DFT results

We ran DFT (r2SCAN) on Au3 In1 Mg5 (P6_3/mcm, hexagonal) and found that its ε″ (interband, 3 eV) is 6.2 and its ε″ (interband, 5 eV) is 2.9.
We ran DFT (r2SCAN) on Ru2 U1 Zn1 (P4/mmm, tetragonal) and found that its ε″ (interband, 3 eV) is 26 and its ε″ (interband, 5 eV) is 16.
When Ta6 Zn7 (R-3m, rhombohedral) is calculated with DFT (r2SCAN), the ε″ (interband, 3 eV) is 15 and the ε″ (interband, 5 eV) is 9.3.
When N5 Nb1 Y4 (I4, tetragonal) is calculated with DFT (r2SCAN), the ε″ (interband, 3 eV) is 3.3 and the ε″ (interband, 5 eV) is 5.0.
When Sc3Ag2Zn (P-3m1) is calculated with DFT (r2SCAN), the ε″ (interband, 0.5 eV) is 41, the ε″ (interband, 0.75 eV) is 14, the ε″ (interband, 1 eV) is 8.8, the ε″ (interband, 1.25 eV) is 11, the ε″ (interband, 1.5 eV) is 11 and the ε″ (interband, 2 eV) is 8.6.
When Mo3 S6 Te2 W1 (P-6m2, hexagonal) is calculated with r2SCAN+rVV10, the ε″ (interband, 0.5 eV) is 0.03, the ε″ (interband, 0.75 eV) is 0.19, the ε″ (interband, 1 eV) is 4.3, the ε″ (interband, 1.25 eV) is 2.7, the ε″ (interband, 1.5 eV) is 4.5 and the ε″ (interband, 2 eV) is 8.2.
When CaY4S4 (C2/m) is calculated with DFT (r2SCAN), the ε″ (interband, 3 eV) is 2.7 and the ε″ (interband, 5 eV) is 4.0.
We ran DFT (r2SCAN) on Cr1 Mg2 N4 Ti1 (P2/m, monoclinic) and found that its ε″ (interband, 3 eV) is 11 and its ε″ (interband, 5 eV) is 7.3.
We ran DFT (r2SCAN) on Ca2 Sn3 Zn6 (P-62m, hexagonal) and found that its ε″ (interband, 0.5 eV) is 12, its ε″ (interband, 0.75 eV) is 18, its ε″ (interband, 1 eV) is 23, its ε″ (interband, 1.25 eV) is 18, its ε″ (interband, 1.5 eV) is 22 and its ε″ (interband, 2 eV) is 24.
We ran DFT (r2SCAN) on Al1 Ni6 Sc2 (P-3m1, trigonal) and found that its ε″ (interband, 3 eV) is 11 and its ε″ (interband, 5 eV) is 6.4.
When Pb6Se5 (C2/m) is calculated with r2SCAN+rVV10, the ε″ (interband, 3 eV) is 25 and the ε″ (interband, 5 eV) is 4.7.
When La1 Nb1 Ru1 (P4/nmm, tetragonal) is calculated with DFT (r2SCAN), the ε″ (interband, 0.5 eV) is 38, the ε″ (interband, 0.75 eV) is 29, the ε″ (interband, 1 eV) is 23, the ε″ (interband, 1.25 eV) is 25, the ε″ (interband, 1.5 eV) is 27 and the ε″ (interband, 2 eV) is 23.
We ran DFT (r2SCAN) on γ-Ir2Zn11 and found that its ε″ (interband, 0.5 eV) is 57, its ε″ (interband, 0.75 eV) is 23, its ε″ (interband, 1 eV) is 11, its ε″ (interband, 1.25 eV) is 11, its ε″ (interband, 1.5 eV) is 14 and its ε″ (interband, 2 eV) is 29.
We ran DFT (r2SCAN) on C1 La1 Ru2 Zn2 (P4/mmm, tetragonal) and found that its ε″ (interband, 3 eV) is 11 and its ε″ (interband, 5 eV) is 5.8.
When Ag3 Pt1 Sc4 (P4/mmm, tetragonal) is calculated with DFT (r2SCAN), the ε″ (interband, 0.5 eV) is 47, the ε″ (interband, 0.75 eV) is 20, the ε″ (interband, 1 eV) is 9.9, the ε″ (interband, 1.25 eV) is 6.8, the ε″ (interband, 1.5 eV) is 6.6 and the ε″ (interband, 2 eV) is 6.0.
When Au1 Ga1 Mg6 (I4/mmm, tetragonal) is calculated with DFT (r2SCAN), the ε″ (interband, 3 eV) is 5.6 and the ε″ (interband, 5 eV) is 1.5.
We ran DFT (r2SCAN) on Ge5 Si2 Sr5 (C2/m, monoclinic) and found that its ε″ (interband, 3 eV) is 11 and its ε″ (interband, 5 eV) is 6.4.
We ran DFT (r2SCAN) on Au2 Pd3 Sn2 (C2/m, monoclinic) and found that its ε″ (interband, 3 eV) is 10 and its ε″ (interband, 5 eV) is 6.5.
We ran DFT (r2SCAN) on Ca3Ni4Al7 (C2/m) and found that its ε″ (interband, 0.5 eV) is 86, its ε″ (interband, 0.75 eV) is 62, its ε″ (interband, 1 eV) is 48, its ε″ (interband, 1.25 eV) is 31, its ε″ (interband, 1.5 eV) is 24 and its ε″ (interband, 2 eV) is 18.
We ran DFT (r2SCAN) on Sc2InSn3 (I41/amd) and found that its ε″ (interband, 3 eV) is 18 and its ε″ (interband, 5 eV) is 9.6.
When YAgO (P4/nmm) is calculated with DFT (r2SCAN), the ε″ (interband, 3 eV) is 4.8 and the ε″ (interband, 5 eV) is 3.7.
When Cu3 Ni2 Sr1 (Cmcm, orthorhombic) is calculated with DFT (r2SCAN), the ε″ (interband, 0.5 eV) is 73, the ε″ (interband, 0.75 eV) is 40, the ε″ (interband, 1 eV) is 30, the ε″ (interband, 1.25 eV) is 27, the ε″ (interband, 1.5 eV) is 23 and the ε″ (interband, 2 eV) is 16.
We ran DFT (r2SCAN) on Mg14 Ni1 Zr1 (P-6m2, hexagonal) and found that its ε″ (interband, 0.5 eV) is 123, its ε″ (interband, 0.75 eV) is 84, its ε″ (interband, 1 eV) is 76, its ε″ (interband, 1.25 eV) is 49, its ε″ (interband, 1.5 eV) is 34 and its ε″ (interband, 2 eV) is 20.
When Ge1 La1 N1 Rh1 (P4/nmm, tetragonal) is calculated with DFT (r2SCAN), the ε″ (interband, 0.5 eV) is 2.5, the ε″ (interband, 0.75 eV) is 4.9, the ε″ (interband, 1 eV) is 8.6, the ε″ (interband, 1.25 eV) is 7.4, the ε″ (interband, 1.5 eV) is 7.5 and the ε″ (interband, 2 eV) is 4.9.